DFT results

1. rubidium manganese selenide RbMnSe2 (I-4m2): r2SCAN magnetization M 1.0 μ_B/atom
2. potassium gold telluride KAuTe4 (P2/c): r2SCAN+rVV10 magnetization M 0.0 μ_B/atom
3. cesium rubidium nickel fluoride Cs5Rb2Ni2F11 (I4mm): r2SCAN+U magnetization M 0.0 μ_B/atom
4. BiCuHgS3 (R3m): r2SCAN+rVV10 magnetization M 0.0 μ_B/atom
5. potassium copper oxide K2CuO2 (Immm): r2SCAN magnetization M 0.0 μ_B/atom
6. potassium platinum germanide KPt4Ge (P-6m2): HSE06+D3 magnetization M 0.0 μ_B/atom
7. Tl3Bi2Mn2Br13 (P1): r2SCAN magnetization M 0.0 μ_B/atom
8. nickel diphosphate (P-31m): r2SCAN+rVV10 magnetization M 0.0 μ_B/atom
9. cesium silver copper telluride CsAgCu2Te2 (C2/m): r2SCAN+rVV10 magnetization M 0.0 μ_B/atom
10. Li2BiO2(OH) (P21/m): r2SCAN+D4 magnetization M 0.0 μ_B/atom
11. lanthanum palladium hydride LaPd2H2 (P6/mmm): r2SCAN magnetization M 0.0 μ_B/atom
12. Lu-Mn-Bi compound LuMn5Bi6 (P-3m1): r2SCAN magnetization M 1.7 μ_B/atom
13. Ba4LaSbTe4 (R3m): r2SCAN+rVV10 magnetization M 0.0 μ_B/atom
14. PtSbSe (R3): r2SCAN magnetization M 0.0 μ_B/atom
15. CaCo2As2, (101) film, about 11 Å thick (on the ordered crystal's own axes), with Sb for the outermost As: PBE (remark: doubtful: the cell isn't fully relaxed) magnetization M 0.2 μ_B/atom
16. marcasite-type ruthenium diphosphide (Pnnm): r2SCAN magnetization M 0.0 μ_B/atom
17. Li-Pt-Cu compound LiPt2Cu (Pmm2): r2SCAN magnetization M 0.0 μ_B/atom
18. lanthanum ruthenium iodide La2RuI2 (P-3m1): r2SCAN+rVV10 magnetization M 0.0 μ_B/atom
19. Cs4ZnSbCl3 (Pmn21): HSE06 magnetization M 0.0 μ_B/atom
20. zinc platinum oxide Zn2Pt3O8 (P-1): r2SCAN magnetization M 0.0 μ_B/atom
21. strontium lead arsenide SrPb2As2 (P-3m1): r2SCAN magnetization M 0.0 μ_B/atom
22. Ta-Fe-Co-Al compound TaFeCoAl (F-43m): r2SCAN magnetization M 0.0 μ_B/atom
23. sodium hexafluorotantalate (Fm-3m): r2SCAN magnetization M 0.0 μ_B/atom
24. rock-salt RaSe (Fm-3m): r2SCAN+rVV10 magnetization M 0.0 μ_B/atom